First-principles data

Calculations on hole-type charge carriers in CuScTe2 (R3m) with r2SCAN+SOC (remark: The undoped crystal's own electrons and holes change the coefficient by 10 μV/K or more up to 10¹⁹ per cm³ at 300 K, up to 10²⁰ at 600 K and up to 10²⁰ at 900 K, and the second set's often at heavier doping and lower temperature too. Those values, of which some even have their sign reversed, hang on the overlap, and on giving electrons and holes the same relaxation time. r2SCAN can close a real gap. HSE06 gives these bands a gap of 0.40 eV) yield a highest power factor normalised by the relaxation time at 300 K of 3.2 ×10¹⁰ W/(m K² s), a highest power factor normalised by the relaxation time at 600 K of 9.1 ×10¹⁰ W/(m K² s) and a highest power factor normalised by the relaxation time at 900 K of 18 ×10¹⁰ W/(m K² s).